Computed values

Crystal & Symmetry & Theory & Result \\
\hline
Rb3NaBe2H8 & P-3m1 & r2SCAN shifted to the HSE06 gap & refractive index at 589 nm (across c) 1.67; refractive index at 589 nm (along c) 1.66 \\
C8H18Cl2Cu2S2 & #14 & r2SCAN+rVV10 shifted to the HSE06 gap & refractive index at 589 nm (perpendicular to the bc plane) 1.82; refractive index at 589 nm (along b) 1.84; refractive index at 589 nm (along c) 1.84 \\
Cr2LuCsO8 & #164 & r2SCAN shifted to the HSE06 gap & refractive index at 589 nm (across c) 1.96; refractive index at 589 nm (along c) 1.97 \\
Ba2Cd2Sb3 & C2/m & r2SCAN+rVV10 shifted to the HSE06 gap & refractive index at 589 nm (at 58° from c) 3.70; refractive index at 589 nm (along b) 4.41; refractive index at 589 nm (at 21° from a) 4.45 \\
Ca2Fr3I2Br5 & #139 & r2SCAN+rVV10 shifted to the HSE06 gap & refractive index at 589 nm (across c) 1.81; refractive index at 589 nm (along c) 1.83 \\
PbYGaCl6 & P42nm & r2SCAN shifted to the HSE06 gap + SOC & refractive index at 589 nm (across c) 1.99; refractive index at 589 nm (along c) 2.03 \\
CrNbO4 & Pbcn & r2SCAN+U shifted to the HSE06 gap & refractive index at 589 nm (along a) 2.42; refractive index at 589 nm (along b) 2.26; refractive index at 589 nm (along c) 2.42 \\
NpKCs2O5 & #71 & r2SCAN shifted to the HSE06 gap + SOC & refractive index at 589 nm (along a) 1.93; refractive index at 589 nm (along b) 1.90; refractive index at 589 nm (along c) 1.93 \\
CaTlRbF4 & #107 & r2SCAN shifted to the HSE06 gap & refractive index at 589 nm (across c) 1.63; refractive index at 589 nm (along c) 1.62 \\
PdRaTeO6 & #149 & r2SCAN shifted to the HSE06 gap & refractive index at 589 nm (across c) 2.25; refractive index at 589 nm (along c) 2.04 \\
Cd2(PO4)F & C2/c & r2SCAN shifted to the HSE06 gap & refractive index at 589 nm (at 9° from a) 1.69; refractive index at 589 nm (along b) 1.71; refractive index at 589 nm (nearly perpendicular to the ab plane) 1.71 \\
AgYSrTe3 & #11 & r2SCAN+rVV10 shifted to the HSE06 gap & refractive index at 589 nm (at 23° from c) 3.12; refractive index at 589 nm (at 37° from a) 3.18; refractive index at 589 nm (along b) 3.20 \\
RhLi2Cs2O4 & #71 & r2SCAN shifted to the HSE06 gap & refractive index at 589 nm (along a) 2.35; refractive index at 589 nm (along b) 1.99; refractive index at 589 nm (along c) 2.42 \\
NaAgF3 & P21/c & r2SCAN shifted to the HSE06 gap & refractive index at 589 nm (nearly perpendicular to the ab plane) 1.68; refractive index at 589 nm (at 7° from a) 2.29; refractive index at 589 nm (along b) 2.32 \\
C13H14Cl2SiZr & #2 & r2SCAN+rVV10 shifted to the HSE06 gap & refractive index at 589 nm (at 15° from b) 1.87; refractive index at 589 nm (at 33° from a) 1.88; refractive index at 589 nm (at 26° from c) 1.89 \\
U2I6Br & #1 & r2SCAN+U shifted to the HSE06 gap & refractive index at 589 nm (at 8° from c) 1.97; refractive index at 589 nm (at 22° from a) 2.03; refractive index at 589 nm (nearly perpendicular to the ac plane) 2.06 \\